Simulation summary

SrMg22Ga6 (Fm-3m, #225) by r2SCAN meta-GGA -> strontium 4d density of states at the Fermi energy per eV per strontium atom 0.87, gallium 4s density of states at the Fermi energy per eV per gallium atom 0.037, gallium 4p density of states at the Fermi energy per eV per gallium atom 0.41
Y3InS6 (Pnnm, #58), 600 K by r2SCAN meta-GGA -> κph 0.98 W/mK, lattice thermal conductivity κ_pure of isotopically pure material 0.99 W/mK, polycrystalline lattice thermal conductivity (100 nm grain size) 0.93 W/mK, lattice thermal diffusivity 0.52 mm²/s, volumetric specific heat at constant volume 1.89 MJ/(m³ K), heat-capacity-weighted relative anharmonic linewidth (% of phonon frequency) 6.0
LaRhSb (I4_1md, #109) by r2SCAN+rVV10 -> Sb 5s orbital occupancy per atom 1.5, mean energy of the filled antimony 5s states measured from the Fermi level -9.62 eV, Sb 5p orbital occupancy per atom 3.5, mean energy of the filled antimony 5p states measured from the Fermi level -2.93 eV
NaTlF4 (P3121) by r2SCAN meta-GGA -> bulk modulus divided by modulus of rigidity 2.47, longitudinal wave speed cL 4.01 km/s, transverse elastic wave velocity vt 2.05 km/s, average sound velocity 2.30 km/s, T_Debye 290 K, amorphous limit of the lattice thermal conductivity 0.81 W/mK